Calculated properties

Calculations on La2TaVN5 (P2_1) with r2SCAN meta-GGA yield a nearest neighbours (V–N) of 1.73 Å, a nearest neighbours (Ta–N) of 1.92 Å and a nearest neighbours (La–N) of 2.49 Å. With r²SCAN+U+rVV10, we obtain for VO(SO4)·5H2O (Pmn21) a nearest neighbours (H–O) of 0.98 Å, a nearest neighbours (S–O) of 1.47 Å and a nearest neighbours (V–O) of 1.59 Å. Calculations on FeCo2Ir (Fm-3m) with r2SCAN meta-GGA yield a nearest neighbours (Co–Ir) of 2.52 Å and a nearest neighbours (Fe–Co) of 2.52 Å. With r2SCAN meta-GGA, we obtain for BiMg2InO6 (R3) a nearest neighbours (Mg–O) of 2.04 Å, a nearest neighbours (Bi–O) of 2.09 Å and a nearest neighbours (In–O) of 2.12 Å. Calculations on CuMgGeO4 (Imma) with r²SCAN+U yield a nearest neighbours (Ge–O) of 1.90 Å, a nearest neighbours (Cu–O) of 1.98 Å and a nearest neighbours (Mg–O) of 1.98 Å. Calculations on Y2AuSi2 (C2/m) with r2SCAN meta-GGA yield a nearest neighbours (Si–Si) of 2.43 Å, a nearest neighbours (Au–Si) of 2.53 Å and a nearest neighbours (Y–Si) of 2.97 Å. With r2SCAN meta-GGA, we obtain for ordered HfGa1.5Al1.5 (Pmmm) a nearest neighbours (Ga–Al) of 2.81 Å, a nearest neighbours (Hf–Ga) of 2.83 Å and a nearest neighbours (Hf–Al) of 2.85 Å. Calculations on Ba6RhPd2Pt (R3) with r2SCAN meta-GGA yield a nearest neighbours (Ba–Rh) of 3.06 Å, a nearest neighbours (Ba–Pt) of 3.15 Å and a nearest neighbours (Ba–Pd) of 3.18 Å. Calculations on hexagonal lanthanum(III) oxide (P-3m1) with r2SCAN meta-GGA yield a nearest neighbours (La–O) of 2.37 Å. With r2SCAN meta-GGA, we obtain for CoNi2AuAl4 (R-3m) a nearest neighbours (Ni–Al) of 2.41 Å, a nearest neighbours (Co–Al) of 2.43 Å and a nearest neighbours (Au–Al) of 2.60 Å. With r2SCAN meta-GGA, we obtain for Nb2GaB (P6_3/mmc) a nearest neighbours (Nb–B) of 2.24 Å and a nearest neighbours (Nb–Ga) of 2.83 Å. Calculations on hematophanite (Pb4Fe3O8Cl) with r²SCAN+U yield a nearest neighbours (Fe–O) of 1.86 Å, a nearest neighbours (Pb–O) of 2.41 Å and a nearest neighbours (Pb–Cl) of 3.35 Å.